Calculated properties

crystal  symmetry  functional  result
Hf4ZrFe5  P4/mmm  r2SCAN meta-GGA  E above hull 89 meV per atom; cohesive energy 5.55 eV/atom; Fermi-level density of states 0.33 per eV per atom; band-structure Sommerfeld coefficient γ_band 7.9 mJ/(mol K²); density ρ 11.6 g/cm^3; SOC-corrected formation energy -0.118 eV/atom
WMoRu2  P4/mmm  PET-OMAD-S (machine-learned potential)  lowest ω_opt(Γ) (< 0 if imaginary) 110.2 1/cm; linear CTE α_avg (300 K) 8.701 ppm/°C; heat-capacity-weighted average of the mode Grüneisen parameters at 300 K 2.876; Cp (300 K) 97.28 J/(mol K); entropy at 298.15 K 140.36 J/(mol K)
Ba2YFe3O8  P4/mmm  r2SCAN+U  S_vib(50 K) 18 J/(mol K); S_vib(100 K) 76 J/(mol K); S_vib(200 K) 204 J/(mol K); S_vib(298 K) 309 J/(mol K); S_vib(600 K) 528 J/(mol K); S_vib(1000 K) 700 J/(mol K)
Zn16Ti7GeO32  C2  r2SCAN, harmonic  upper-to-lower edge frequency ratio of the lowest phonon band gap (r2SCAN, 1 if no gap) 1; r2SCAN ZPE 64.0 meV per atom; vib. entropy (298 K, r2SCAN) 1103 J/(mol K)
YFe2Al3  Cmcm  r2SCAN meta-GGA  E above hull 95 meV per atom; cohesive energy 4.35 eV/atom; Fermi-level density of states 0.37 per eV per atom; band-structure Sommerfeld coefficient γ_band 5.16 mJ/(mol K²); density ρ 4.66 g/cm^3
La3Zn2Ga  P4/mmm  r2SCAN meta-GGA  E above hull 32 meV per atom; cohesive energy 3.35 eV/atom; Fermi-level density of states 0.97 per eV per atom; band-structure Sommerfeld coefficient γ_band 13.80 mJ/(mol K²); density ρ 6.42 g/cm^3
GdCrO4  I4_122  r2SCAN+U  S_vib(50 K) 8.4 J/(mol K); S_vib(100 K) 33.6 J/(mol K); S_vib(200 K) 84.6 J/(mol K); S_vib(298 K) 126.0 J/(mol K); S_vib(600 K) 214.8 J/(mol K); S_vib(1000 K) 286.8 J/(mol K)
Hg2SnSe4  I-4  r2SCAN+rVV10  heat capacity Cv at 50 K 84.7 J/(mol K); heat capacity Cv at 100 K 133.7 J/(mol K); heat capacity Cv at 200 K 161.7 J/(mol K); heat capacity Cv at 298 K 168.7 J/(mol K); heat capacity Cv at 600 K 172.9 J/(mol K); heat capacity Cv at 1000 K 174.3 J/(mol K)
BaHo2O4  Pnma  r2SCAN meta-GGA  heat capacity Cv at 50 K 32.9 J/(mol K); heat capacity Cv at 100 K 74.9 J/(mol K); heat capacity Cv at 200 K 126.0 J/(mol K); heat capacity Cv at 298 K 148.4 J/(mol K); heat capacity Cv at 600 K 167.3 J/(mol K); heat capacity Cv at 1000 K 171.5 J/(mol K)
MgZnAl14  Amm2  r2SCAN meta-GGA  E above hull 64 meV per atom; cohesive energy 3.29 eV/atom; Fermi-level density of states 0.36 per eV per atom; band-structure Sommerfeld coefficient γ_band 13.4 mJ/(mol K²); density ρ 2.99 g/cm^3
SrV6O11  Cmcm  r2SCAN+U  E above hull 6 meV per atom; Fermi-level density of states 0.07 per eV per atom; band-structure Sommerfeld coefficient γ_band 3.1 mJ/(mol K²); density ρ 4.95 g/cm^3
Ca2Rh5ZnB2  P4/mbm  r2SCAN meta-GGA  E above hull 13 meV per atom; cohesive energy 5.12 eV/atom; Fermi-level density of states 0.33 per eV per atom; band-structure Sommerfeld coefficient γ_band 7.7 mJ/(mol K²); density ρ 8.18 g/cm^3
K4ThO4  P-1  r2SCAN, harmonic  upper-to-lower edge frequency ratio of the lowest phonon band gap (r2SCAN, 1 if no gap) 1.36; r2SCAN ZPE 36.8 meV per atom; vib. entropy (298 K, r2SCAN) 300.6 J/(mol K)
CuAuSe4  P2/c  r2SCAN meta-GGA  E above hull 0.0 meV per atom; cohesive energy 3.02 eV/atom; Fermi-level density of states 0.018 per eV per atom; band-structure Sommerfeld coefficient γ_band 0.24 mJ/(mol K²); density ρ 7.22 g/cm^3; SOC-corrected formation energy -0.114 eV/atom
LaTiPt2Zn  I-4m2  r2SCAN meta-GGA  E above hull 52 meV per atom; cohesive energy 5.22 eV/atom; Fermi-level density of states 0.93 per eV per atom; band-structure Sommerfeld coefficient γ_band 10.95 mJ/(mol K²); density ρ 10.76 g/cm^3; SOC-corrected formation energy -0.926 eV/atom
TiTe2  Fd-3m  GGA-PBEsol  lowest ω_opt(Γ) (< 0 if imaginary) 74.93 1/cm; linear CTE α_avg (300 K) 13.93 ppm/°C; heat-capacity-weighted average of the mode Grüneisen parameters at 300 K 1.182; Cp (300 K) 74.04 J/(mol K); entropy at 298.15 K 121.47 J/(mol K)
Y2Pt6Al  C2/m  r2SCAN meta-GGA  E above hull 0.0 meV per atom; cohesive energy 6.26 eV/atom; Fermi-level density of states 0.44 per eV per atom; band-structure Sommerfeld coefficient γ_band 9.27 mJ/(mol K²); density ρ 14.11 g/cm^3; SOC-corrected formation energy -1.116 eV/atom
MgNi2As  Cmcm  PBEsol+DMFT  electronic specific heat coefficient 5.464 mJ/(mol K²)
Ni4In2Sn5Bi  P-42m  PBEsol+DMFT  electronic specific heat coefficient 17.59 mJ/(mol K²)
Zr2TiPd2In3  Amm2  PBEsol+DMFT  electronic specific heat coefficient 25.152 mJ/(mol K²)
Sr3Pa2PuP6  C2/m  r2SCAN+rVV10  E above hull 17 meV per atom; cohesive energy 5.15 eV/atom; Fermi-level density of states 0.56 per eV per atom; band-structure Sommerfeld coefficient γ_band 15.8 mJ/(mol K²); density ρ 6.22 g/cm^3; SOC-corrected formation energy -1.455 eV/atom
LaNiScS3  P2_1/m  r2SCAN meta-GGA  E above hull 83 meV per atom; cohesive energy 5.49 eV/atom; Fermi-level density of states 0.18 per eV per atom; band-structure Sommerfeld coefficient γ_band 2.46 mJ/(mol K²); density ρ 4.74 g/cm^3
BaZnGeSe4  Ama2  r2SCAN+rVV10  S_vib(50 K) 44.8 J/(mol K); S_vib(100 K) 113.4 J/(mol K); S_vib(200 K) 212.1 J/(mol K); S_vib(298 K) 277.2 J/(mol K); S_vib(600 K) 396.2 J/(mol K); S_vib(1000 K) 484.4 J/(mol K)
Sc8SiTe4Se3  R-3m  r2SCAN meta-GGA  E above hull 21 meV per atom; cohesive energy 4.82 eV/atom; Fermi-level density of states 0.51 per eV per atom; band-structure Sommerfeld coefficient γ_band 19.2 mJ/(mol K²); density ρ 5.14 g/cm^3; SOC-corrected formation energy -1.465 eV/atom
Zn2Mn(PO4)2  P21/c  r2SCAN+U  heat capacity Cv at 50 K 42 J/(mol K); heat capacity Cv at 100 K 101 J/(mol K); heat capacity Cv at 200 K 177 J/(mol K); heat capacity Cv at 298 K 221 J/(mol K); heat capacity Cv at 600 K 285 J/(mol K); heat capacity Cv at 1000 K 308 J/(mol K)
Bi2SnSe4  R-3m  r2SCAN+rVV10  heat capacity Cv at 50 K 95.2 J/(mol K); heat capacity Cv at 100 K 145.6 J/(mol K); heat capacity Cv at 200 K 166.6 J/(mol K); heat capacity Cv at 298 K 170.8 J/(mol K); heat capacity Cv at 600 K 173.6 J/(mol K); heat capacity Cv at 1000 K 174.3 J/(mol K)
CoNi2Al3  P4/mmm  r2SCAN meta-GGA  E above hull 7 meV per atom; cohesive energy 4.76 eV/atom; Fermi-level density of states 0.34 per eV per atom; band-structure Sommerfeld coefficient γ_band 4.86 mJ/(mol K²); density ρ 6.11 g/cm^3
Pd4Pt5Cu2  C2/m  r2SCAN meta-GGA  E above hull 20 meV per atom; cohesive energy 4.86 eV/atom; Fermi-level density of states 1.18 per eV per atom; band-structure Sommerfeld coefficient γ_band 30.5 mJ/(mol K²); density ρ 15.89 g/cm^3; SOC-corrected formation energy -0.079 eV/atom
Ag4InGa  Cmcm  r2SCAN meta-GGA  E above hull 41 meV per atom; cohesive energy 2.78 eV/atom; Fermi-level density of states 0.21 per eV per atom; band-structure Sommerfeld coefficient γ_band 3.00 mJ/(mol K²); density ρ 9.43 g/cm^3
Hf2CuIn  I4/mmm  r2SCAN meta-GGA  E above hull 61 meV per atom; cohesive energy 4.95 eV/atom; Fermi-level density of states 0.54 per eV per atom; band-structure Sommerfeld coefficient γ_band 5.04 mJ/(mol K²); density ρ 11.76 g/cm^3; SOC-corrected formation energy -0.199 eV/atom
TaIrNiZn  I-4m2  PBEsol+DMFT  electronic specific heat coefficient 2.120 mJ/(mol K²)
Co3NiSi8  Pm-3m  r2SCAN meta-GGA  specific heat (300 K) 0.558 J/(g K); electronic part of the specific heat 2 J/(mol K)